Calculated properties

| crystal | space group | functional | remark | E_form [eV per atom] | observed |
|---|---|---|---|---|---|
| KB₂AsO₆ | R3̄, #148 | r2SCAN | - | -2.09 | - |
| Al₅NiY | P4/mmm, #123 | r2SCAN | - | -0.48 | - |
| rock-salt lithium bromide | Fm3̄m, #225 | optB86b-vdW | - | -1.61 | formation enthalpy = -83.9 kcal/mol (NaCl type, 298 K) |
| C₁₂H₁₆Cl₂O₂ | P2₁/c, #14 | r2SCAN+rVV10 | - | -0.23 | - |
| C₂₂H₂₄N₂O₈ | P1̄, #2 | r2SCAN+rVV10 | - | -0.37 | - |
| Fe₈CuBa₇As₁₆O₄₄ | Pm, #6 | r2SCAN+U | - | -1.89 | - |
| LaBaN₄ | C2, #5 | PET-OMAD-S (machine-learned potential) | - | -0.68 | - |
| A15 PtTa₃ | - | r2SCAN | - | -0.45 | - |
| AlCu₃Ti | Cmcm, #63 | r2SCAN | - | -0.25 | - |
| Au₂Ta₂Ge | I4/mmm, #139 | r2SCAN | - | -0.06 | - |
| InSiTe₃ | P3̄1m, #162 | LDA | doubtful: it includes the strain energy of another functional's geometry | -0.17 | - |
| SbSeI | P63mc | HSE06+D3(BJ) | - | -0.46 | SbSeI (Pnma): formation enthalpy = -22.3 kcal/mol (vapour pressure measurement) |
| ZnHgPbSe₃ | P3m1, #156 | AM05 | - | -0.37 | - |
| ZrSc₂Sr₃O₉ | P3̄m1, #164 | LDA | doubtful: it includes the strain energy of another functional's geometry | -3.31 | - |
| Hf₄NSe₅ | C2/m, #12 | r2SCAN | - | -1.48 | - |
| Sc₆CSe₃S₂ | C2/m, #12 | r2SCAN | - | -1.82 | - |